First-principles data

At the r²SCAN+rVV10 level, Ag1 Br1 Te1 (No. 11) shows an in-plane electron mass of 0.20 m_0, an electron effective mass for density of states calculations of 0.53 m_0, an effective density of states for electrons at room temperature of 9.7e+18 per cm³, an energy separation to the next conduction band of 0.92 eV, a hole eff. mass of 0.80 m_0 and an in-plane hole effective mass m*_h,∥ of 0.76 m_0.

According to r²SCAN+rVV10, ordered ZrSe1.5S1.5 (No. 6) has an in-plane electron mass of 0.54 m_0, an electron effective mass for density of states calculations of 1.1 m_0, an effective density of states for electrons at room temperature of 3e+19 per cm³, an energy separation to the next conduction band of 0.34 eV, a hole eff. mass of 0.52 m_0 and an in-plane hole effective mass m*_h,∥ of 0.36 m_0.

According to r²SCAN+rVV10, H1 O1 Tl1 (No. 4) has an in-plane electron mass of 0.32 m_0, an electron effective mass for density of states calculations of 0.92 m_0, an effective density of states for electrons at room temperature of 2.2e+19 per cm³, an energy separation to the next conduction band of 0.00 eV, a hole eff. mass of 0.57 m_0 and an in-plane hole effective mass m*_h,∥ of 0.50 m_0.

At the r²SCAN+rVV10 level, Cl2 S2 Tb1 Tm1 (No. 25) shows an in-plane electron mass of 0.89 m_0, an electron effective mass for density of states calculations of 1.1 m_0, an effective density of states for electrons at room temperature of 2.9e+19 per cm³, an energy separation to the next conduction band of 0.19 eV, a hole eff. mass of 0.56 m_0 and an in-plane hole effective mass m*_h,∥ of 0.37 m_0.

At the r²SCAN+U level, MnCl2F (C2/m) shows an in-plane electron mass of 0.78 m_0, an electron effective mass for density of states calculations of 0.93 m_0, an effective density of states for electrons at room temperature of 2.2e+19 per cm³, a splitting between the lowest CB and the next like-spin CB of 3.13 eV, a hole eff. mass of 4.9 m_0 and an in-plane hole effective mass m*_h,∥ of 3.3 m_0.

At the r²SCAN+rVV10 level, AgC3O2N4H3 (No. 2) shows an in-plane electron mass of 3.0 m_0, an electron effective mass for density of states calculations of 3.5 m_0, an effective density of states for electrons at room temperature of 1.7e+20 per cm³, an energy separation to the next conduction band of 0.26 eV, a hole eff. mass of 16 m_0 and an in-plane hole effective mass m*_h,∥ of 12 m_0.

According to r²SCAN+rVV10, C11H16Ag4I4N4 (P2/c) has an in-plane electron mass of 0.96 m_0, an electron effective mass for density of states calculations of 1.2 m_0, an effective density of states for electrons at room temperature of 3.3e+19 per cm³, an energy separation to the next conduction band of 0.00 eV, a hole eff. mass of 1.7 m_0 and an in-plane hole effective mass m*_h,∥ of 1.2 m_0.

According to r²SCAN+U+rVV10, F6 Hg3 S2 V1 (No. 12) has an in-plane electron mass of 5.6 m_0, an electron effective mass for density of states calculations of 4.9 m_0, an effective density of states for electrons at room temperature of 2.7e+20 per cm³, a splitting between the lowest CB and the next like-spin CB of 0.02 eV, a ΔE from CBM to opposite-spin CBM of 0.66 eV and a hole eff. mass of 5.0 m_0.

According to r²SCAN+rVV10, ErPSe4 (P-1) has an in-plane electron mass of 0.56 m_0, an electron effective mass for density of states calculations of 1.2 m_0, an effective density of states for electrons at room temperature of 3.5e+19 per cm³, an energy separation to the next conduction band of 0.61 eV, a hole eff. mass of 1.5 m_0 and an in-plane hole effective mass m*_h,∥ of 1.4 m_0.

At the r²SCAN+rVV10 level, CH3KO4S (No. 14) shows an in-plane electron mass of 0.96 m_0, an electron effective mass for density of states calculations of 1.5 m_0, an effective density of states for electrons at room temperature of 4.5e+19 per cm³, an energy separation to the next conduction band of 0.50 eV, a hole eff. mass of 9.1 m_0 and an in-plane hole effective mass m*_h,∥ of 6.8 m_0.

At the r²SCAN+rVV10 level, Li3(TeO3)(OH) (P21/m) shows an in-plane electron mass of 1.8 m_0, an electron effective mass for density of states calculations of 2.5 m_0, an effective density of states for electrons at room temperature of 9.8e+19 per cm³, an energy separation to the next conduction band of 0.20 eV, a hole eff. mass of 2.9 m_0 and an in-plane hole effective mass m*_h,∥ of 4.5 m_0.

At the r²SCAN+rVV10 level, F1 N1 Si1 (No. 31) shows an in-plane electron mass of 0.41 m_0, an electron effective mass for density of states calculations of 2.4 m_0, an effective density of states for electrons at room temperature of 9.5e+19 per cm³, an energy separation to the next conduction band of 0.00 eV, a hole eff. mass of 1.4 m_0 and an in-plane hole effective mass m*_h,∥ of 1.1 m_0.